At the DFT-r2SCAN level, InPt₂SbZr₂ (I4̄2d, #122) shows a calculated VBM–CBM gap of 1.1 eV. According to DFT-r2SCAN, Ba₂CoO₂S₂Zn (P3m1, #156) (biaxially strained by +3.6% in the (0001) plane) has an electron effective mass m* of 2.60 m₀. According to DFT-r2SCAN, Al₂AuFe (P4/mmm, #123) has a bulk modulus B of 142 GPa. According to r²SCAN+U, BaMnO₅Sr₂ (I4/mcm, #140) has an elastic stiffness C11 of 153 GPa, an elastic stiffness C12 of 44.7 GPa, an elastic stiffness C13 of 61.1 GPa, an elastic stiffness C33 of 170 GPa, an elastic stiffness C44 of 57.4 GPa and an elastic stiffness C66 of 45.2 GPa.